Computed values

crystal, symmetry, functional, result
monoclinic Ba2CuPO, "P21/m, no. 11", DFT-r2SCAN, field gradient Vzz (Cu) 14.0 ×10²¹ V/m²; field gradient's asymmetry (Cu) 0.26; quadrupole coupling size (Cu) 74.5 MHz; highest NQR line (Cu) 37.7 MHz; field gradient Vzz (P) -1.99 ×10²¹ V/m²; field gradient's asymmetry (P) 0.61
rhombohedral YZrP2 (yttrium zirconium phosphide), "R-3m, no. 166", DFT-r2SCAN, field gradient Vzz (Y) 0.58 ×10²¹ V/m²; field gradient's asymmetry (Y) 0.00; field gradient Vzz (Zr) -1.48 ×10²¹ V/m²; field gradient's asymmetry (Zr) 0.00; quadrupole coupling size (Zr) 6.30 MHz; highest NQR line (Zr) 1.89 MHz
orthorhombic Ta-Fe-Co-Pt compound TaFeCoPt, "Pmmm, no. 47", DFT-r2SCAN, field gradient Vzz (Co) 0.59 ×10²¹ V/m²; quadrupole coupling size (Co) 6.04 MHz; highest NQR line (Co) 1.26 MHz
Ta5Mo4Zn, P4/mmm, DFT-r2SCAN, field gradient Vzz (Zn) -0.73 ×10²¹ V/m²; field gradient's asymmetry (Zn) 0.00; quadrupole coupling size (Zn) 2.14 MHz; highest NQR line (Zn) 0.642 MHz
trigonal ZnCoIrO6 (zinc cobalt iridium oxide), "P-31c, no. 163", r²SCAN+U, field gradient Vzz (Zn) 1.12 ×10²¹ V/m²; field gradient's asymmetry (Zn) 0.62; quadrupole coupling size (Zn) 3.29 MHz; highest NQR line (Zn) 0.928 MHz; field gradient's asymmetry (Co) 0.39
Ti2VAuN, P4/mmm, DFT-r2SCAN, field gradient Vzz (Ti) -7.27 ×10²¹ V/m²; field gradient's asymmetry (Ti) 0.07; quadrupole coupling size (Ti) 43.4 MHz; highest NQR line (Ti) 9.29 MHz; field gradient Vzz (V) -7.16 ×10²¹ V/m²; field gradient's asymmetry (V) 0.00
trigonal BaLaPt2As2 (barium lanthanum platinum arsenide), "P-3m1, no. 164", DFT-r2SCAN, field gradient Vzz (Ba) -7.97 ×10²¹ V/m²; field gradient's asymmetry (Ba) 0.00; quadrupole coupling size (Ba) 45.5 MHz; highest NQR line (Ba) 22.7 MHz; field gradient Vzz (La) -1.94 ×10²¹ V/m²; field gradient's asymmetry (La) 0.00
LaBi3Te6, P21/m, r²SCAN+rVV10, field gradient Vzz (La) -3.18 ×10²¹ V/m²; field gradient's asymmetry (La) 0.26; quadrupole coupling size (La) 15.8 MHz; highest NQR line (La) 3.37 MHz
V2MoPt, P4/mmm, DFT-r2SCAN, field gradient Vzz (V) 1.29 ×10²¹ V/m²; quadrupole coupling size (V) 1.62 MHz; highest NQR line (V) 0.347 MHz; field gradient Vzz (Mo) -4.58 ×10²¹ V/m²; field gradient's asymmetry (Mo) 0.00
rhombohedral ordered YSb0.5P0.5, "R-3m, no. 166", r²SCAN+rVV10, field gradient Vzz (Y) 0.17 ×10²¹ V/m²; field gradient's asymmetry (Y) 0.00; field gradient Vzz (Sb) -0.74 ×10²¹ V/m²; field gradient's asymmetry (Sb) 0.00; quadrupole coupling size (Sb) 9.66 MHz; highest NQR line (Sb) 2.90 MHz
tetragonal Mg-Fe-Ga compound MgFeGa, "P4/nmm, no. 129", DFT-r2SCAN, field gradient Vzz (Ga) -3.47 ×10²¹ V/m²; field gradient's asymmetry (Ga) 0.00; quadrupole coupling size (Ga) 14.4 MHz; highest NQR line (Ga) 7.18 MHz
triclinic Ni-Pt-Zn compound Ni5Pt2Zn2, "P-1, no. 2", DFT-r2SCAN, field gradient Vzz (Zn) -2.96 ×10²¹ V/m²; field gradient's asymmetry (Zn) 0.53; quadrupole coupling size (Zn) 8.73 MHz; highest NQR line (Zn) 2.50 MHz
Hg2GeSiP4, I-4, DFT-r2SCAN, field gradient Vzz (Ge) -0.38 ×10²¹ V/m²; field gradient's asymmetry (Ge) 0.00; quadrupole coupling size (Ge) 1.78 MHz; highest NQR line (Ge) 0.297 MHz; field gradient's asymmetry (Si) 0.00
CdPu4O12, C2/m, r²SCAN+U, field gradient Vzz (Cd) 25.4 ×10²¹ V/m²; field gradient's asymmetry (Cd) 0.60
monoclinic Y-Zr-Bi compound Y5ZrBi6, "C2/m, no. 12", r²SCAN+rVV10, field gradient Vzz (Zr) 0.28 ×10²¹ V/m²; field gradient's asymmetry (Zr) 0.17; quadrupole coupling size (Zr) 1.21 MHz; highest NQR line (Zr) 0.360 MHz
orthorhombic Nb-Al compound Nb4Al, "Fmmm, no. 69", DFT-r2SCAN, field gradient Vzz (Al) -2.69 ×10²¹ V/m²; field gradient's asymmetry (Al) 0.20; quadrupole coupling size (Al) 9.52 MHz; highest NQR line (Al) 2.83 MHz
BaMg2Ga, Cmcm, DFT-r2SCAN, field gradient Vzz (Ba) 11.6 ×10²¹ V/m²; field gradient's asymmetry (Ba) 0.58; quadrupole coupling size (Ba) 66.1 MHz; highest NQR line (Ba) 34.9 MHz; field gradient Vzz (Mg) 1.05 ×10²¹ V/m²; field gradient's asymmetry (Mg) 0.04
triclinic La4MgMo2O12 (lanthanum magnesium molybdenum oxide), "P-1, no. 2", r²SCAN+U, field gradient Vzz (Mg) -0.76 ×10²¹ V/m²; field gradient's asymmetry (Mg) 0.69; quadrupole coupling size (Mg) 3.64 MHz; highest NQR line (Mg) 1.01 MHz
trigonal Cu2FeF9 (copper iron fluoride), "P-3m1, no. 164", r²SCAN+U, field gradient Vzz (Cu) 0.013 ×10²¹ V/m²; field gradient's asymmetry (Cu) 0.00; quadrupole coupling size (Cu) 0.070 MHz; highest NQR line (Cu) 0.035 MHz; field gradient Vzz (Fe) -0.098 ×10²¹ V/m²; field gradient's asymmetry (Fe) 0.00
monoclinic Mg-In-Bi compound Mg8In2Bi, "C2/m, no. 12", DFT-r2SCAN, field gradient Vzz (In) 5.44 ×10²¹ V/m²; field gradient's asymmetry (In) 0.54; quadrupole coupling size (In) 101 MHz; highest NQR line (In) 16.5 MHz; field gradient Vzz (Bi) 9.10 ×10²¹ V/m²; field gradient's asymmetry (Bi) 0.78
orthorhombic Cs-Rb-In-Bi compound Cs2RbInBi2, "Ibam, no. 72", r²SCAN+rVV10, field gradient Vzz (Bi) -61.6 ×10²¹ V/m²; field gradient's asymmetry (Bi) 0.11; quadrupole coupling size (Bi) 628 MHz; highest NQR line (Bi) 105 MHz
rhombohedral Dy2Fe17C3 (dysprosium iron carbide), "R-3m, no. 166", DFT-r2SCAN, field gradient Vzz (C) 0.84 ×10²¹ V/m²; field gradient's asymmetry (C) 0.36
rhombohedral K3Ag3ZnF8 (potassium silver zinc fluoride), "R-3m, no. 166", DFT-r2SCAN, field gradient Vzz (K) -3.02 ×10²¹ V/m²; field gradient's asymmetry (K) 0.64; quadrupole coupling size (K) 4.40 MHz; highest NQR line (K) 2.35 MHz; field gradient Vzz (Ag) 5.60 ×10²¹ V/m²; field gradient's asymmetry (Ag) 0.43
Na2S2O6·2H2O, Pnma, DFT-r2SCAN, field gradient Vzz (Na) 1.07 ×10²¹ V/m²; field gradient's asymmetry (Na) 0.39; quadrupole coupling size (Na) 2.68 MHz; highest NQR line (Na) 1.37 MHz